Simulation summary

- CaMgSn [P-62m]: DFT (r2SCAN) sunlight absorbed by an opaque piece 45 %, daylight through a 10 nm film 14 %, width of hyperbolic range 0.00 eV, mean interband ε2 from 800 to 2500 nm 3.0
- CrNi2Pt [I-4m2]: r2SCAN+SOC orbital moments (spins along a, Cr) 0.040 μB
- Zr6FePd2 [P-62m, hexagonal]: DFT (r2SCAN) net magnetic moment 0.00 μB/atom
- Y2VZnN [P4/mmm, tetragonal]: r2SCAN+SOC spin magnetisation 0.29 T
- GdPd [Cmcm, orthorhombic]: DFT (r2SCAN) magnetisation 1.89 T, spin polarisation at Fermi level 2 %; vs lab value: saturation magnetisation = 2.02 T (CrB type, polycrystal, 3.95 K, vibrating sample magnetometer)
- Mn(SO4)(OH)·2H2O [P21/c]: r2SCAN+U+rVV10 energy above hull 0.0 meV/atom, density 2.68 g/cm³
- Y3RuO7 [C2221, orthorhombic]: DFT (r2SCAN) distance to the next valence band of its spin 0.04 eV
- C8H16N6NiO4 [P21/c]: r2SCAN+rVV10 mean Bader basin volume (Ni) 12.9 Å³, mean Bader basin volume (C) 6.5 Å³, mean Bader basin volume (O) 14.0 Å³, mean Bader basin volume (N) 14.3 Å³, mean Bader basin volume (H) 5.6 Å³
- LaSe2F [Cm, monoclinic]: DFT (r2SCAN) electrons per atom (filled shells, F 2p) 5.4, band centre from the valence band top (filled shells, F 2p) -6.05 eV
- SrYO [P-1, triclinic]: DFT (r2SCAN) lattice constant a 3.997 Å, lattice constant b 7.842 Å, lattice constant c 12.80 Å
- BaZnAlGe2 [I-4m2]: DFT (r2SCAN) states at the Fermi level per eV per atom of its element (Ba 5d) 0.23, states at the Fermi level per eV per atom of its element (Zn 3d) 0.020, states at the Fermi level per eV per atom of its element (Al 3p) 0.079, states at the Fermi level per eV per atom of its element (Ge 4s) 0.031, states at the Fermi level per eV per atom of its element (Ge 4p) 0.55
- CaUF6 [Fm-3m, cubic]: r2SCAN+U formation energy -4.04 eV/atom
- TlY(SO4)2 [C2/m, monoclinic]: DFT (r2SCAN) electron density of states mass 0.73 m_e, effective density of conduction states at 300 K 1.6e+19 per cm³, distance to the next conduction band 0.33 eV, hole mass 5.3 m_e, hole density of states mass 7.5 m_e, effective density of valence states at 300 K 5.2e+20 per cm³
- Sc5SiTe4 [I4/m, tetragonal]: hybrid DFT (HSE06) volume 24.4 Å³/atom
- La2ScPt3Sn4 [P-4m2, tetragonal]: DFT (r2SCAN) permittivity at 633 nm (ε1) 2.5, permittivity at 633 nm (ε2) 16
- SrGe3Si [I4mm, tetragonal]: PET-MAD-S 1.6 (machine-learned potential) elastic constant C44 12.05 GPa, Poisson's ratio (Hill average) 0.418, longitudinal speed of sound in a polycrystal 3.733 km/s, transverse speed of sound in a polycrystal 1.398 km/s, elastic Debye temperature 169.2 K
- Sc6In2O [Fm-3m, cubic]: r2SCAN+rVV10 volume 19.9 Å³/atom
- Sr2RhSbO6 [P21/c, monoclinic], strontium antisite on the rhodium site: r2SCAN with HSE06 band edges (remark: further charges may be stable) transition level above valence band (0/-1) 0.36 eV, transition level below conduction band (0/-1) 1.67 eV
- ordered Zr0.25Ti0.75Au [P4mm, tetragonal]: DFT (r2SCAN) formation energy -0.48 eV/atom
- YIn2(PO4)3 [Imma, orthorhombic]: DFT (r2SCAN) density 4.91 g/cm³, energy above competing phases 32 meV/atom, cohesive energy 5.52 eV/atom
- YIrSn [Pnma, orthorhombic]: DFT (r2SCAN) field gradient Vzz (Y) 3.16 ×10²¹ V/m², field gradient's asymmetry (Y) 0.18, field gradient Vzz (Sn) 13.9 ×10²¹ V/m², field gradient's asymmetry (Sn) 0.34
- Co6Pd2SiGe3 [P3m1]: PET-OMat-S (machine-learned potential) elastic constant C11 232.1 GPa, elastic constant C12 200.5 GPa, elastic constant C13 114.3 GPa, elastic constant C33 154.7 GPa, elastic constant C44 43.52 GPa
- MgLaNi2Sb2 [P-3m1, trigonal], at the lattice parameters of MgLaNi2As2: PBEsol+DMFT largest lasting moment of a d shell in the paramagnet 0.040 μB, largest instantaneous moment of a d shell 0.872 μB, mass enhancement of the quasiparticles 1.119
- Sc4C2Bi [R-3m, rhombohedral], tungsten incorporated on the scandium sublattice (site 2 of 2), 25% W-doped: DFT (LDA) density of states within about 0.4 eV of the Fermi level 0.633 states/eV per atom